First-principles data

Formula; Symmetry; Case; Theory; Share of the lattice thermal conductivity that is tunnelling between modes at 300 K by the Boltzmann equation in a learned potential [%]; Share of the heat-carrying phonons' scattering that is by four-phonon collisions at 300 K by the Boltzmann equation in a learned potential [%]; Free path beyond which half of the heat is carried at 300 K by the Boltzmann equation in a learned potential [nm]; Lattice thermal conductivity along a at 300 K by the Boltzmann equation in a learned potential [W/(m K)]; Lattice thermal conductivity along b at 300 K by the Boltzmann equation in a learned potential [W/(m K)]; Lattice thermal conductivity along c at 300 K by the Boltzmann equation in a learned potential [W/(m K)]
GaSClO4; C2/c; temperature: 300; Boltzmann equation in PET-OMat, on a structure that the potential relaxed and DFT didn't; 20.37; 29.3; 5.6; 2.17; 1.26; 1.77